First-principles data

zinc-blende GaSb [F-43m]
functional: DFT (PBEsol)
Vickers hardness (empirical estimate): 4.641 GPa
longitudinal speed of sound in a polycrystal: 4.076 km/s
transverse speed of sound in a polycrystal: 2.350 km/s
elastic Debye temperature: 254.1 K
experimental value: Knoop hardness = 448 kgf/mm² (single crystal), longitudinal speed of sound = 4.26 km/s (298 K), transverse speed of sound = 2.52 km/s, Debye temperature = 265 K (bulk value)

Ga$_3$BP$_4$ [P$\bar{4}$3m]
functional: DFT (PBEsol)
Vickers hardness (empirical estimate): 9.779 GPa
longitudinal speed of sound in a polycrystal: 6.780 km/s
transverse speed of sound in a polycrystal: 4.004 km/s
elastic Debye temperature: 507.1 K

B$_2$PN [Cm]
functional: GFN1-xTB (tight binding)
Vickers hardness (empirical estimate): 27.09 GPa
longitudinal speed of sound in a polycrystal: 12.30 km/s
transverse speed of sound in a polycrystal: 7.595 km/s
elastic Debye temperature: 1204 K